First-principles data

compound	system	method	remark	result
carbon replacing nitrogen at the TiN(111)-on-GaN(10-10) interface	3.03×10¹⁴ cm⁻²	r2SCAN	the contact is strongly strained; the reference site may not be converged; a lone dopant may differ; an idealized interface; this method failed its lab check on Si and Ge	segregation energy (from the interior of GaN) -1.32 eV; segregation energy (from the interior of TiN) 0.66 eV; partition energy (inside TiN less inside GaN) -1.98 eV
P in place of Si at the interface of SiO2 on Si(001), graded model	1.69×10¹⁴ per cm²	r2SCAN	an idealized interface; this method failed its lab check	segregation energy (from the interior of Si) -0.16 eV
tungsten substitution for molybdenum at the MoSi2(110)/Si(001) interface	1.12×10¹⁴ cm⁻²	r2SCAN	an idealized interface; this method failed its lab check	segregation energy (from the interior of MoSi2) -0.03 eV; shift of the electron barrier (doped less clean) 0.00 eV
selenium occupying the arsenic site at the boundary between the Al0.25Ga0.75As layer and the underlying GaAs(001)	1.56×10¹⁴ cm⁻²	r2SCAN	-	segregation energy (from the interior of GaAs) -0.04 eV; segregation energy (from the interior of Al0.25Ga0.75As) 0.00 eV; partition energy (inside Al0.25Ga0.75As less inside GaAs) -0.04 eV
substitutional In on Ge or Si sites at the Si/Si0.75Ge0.25(001) heterointerface	1.66×10¹⁴ cm⁻²	HSE06	the alloy is an ordered stand-in	segregation energy (from the interior of Si0.75Ge0.25) -0.03 eV; segregation energy (from the interior of Si) -0.19 eV; partition energy (inside Si less inside Si0.75Ge0.25) 0.16 eV
Mg substituting for Ga at the Au(001)/GaAs(001) interface	0.78×10¹⁴ cm⁻²	r2SCAN	an idealized interface; this method failed its lab check on Si and Ge	segregation energy (from the interior of GaAs) -0.77 eV; shift of the electron barrier (doped less clean) 0.04 eV
C replacing Si at the interface between Si(001) and SiO2, dimer interface model	1.69×10¹⁴ cm⁻²	HSE06	an idealized interface; this method failed its lab check	segregation energy (from the interior of Si) -0.83 eV; potential step from the dopant (rise of SiO2's bands against Si's) 0.01 eV